DFT results

With SevenNet-l3i5 (machine-learned potential), we obtain for PbTi2HfO6 (R32) a volume of the conventional unit cell (hexagonal axes, Z = 3) of 361.5 Å³ and a volume per atom of 12.05 Å³.